* Sn3Si4Ge7 (R3), As substituting for Ge (site 2 of 3), 1 in 14: DFT-PBEsol (remark: doubtful: the k-mesh, or the interpolation on it, may be too coarse) substitutional energy 0.4 eV
* HgZnSe2 (mercury zinc selenide) (P-4m2, #115): DFT-HSE06 ε∞ 7.77, n 2.79, birefringence Δn 0.006, reflectance in the transparent region below the gap 0.223, clamped-ion polarisability 16.9 Å³ per formula unit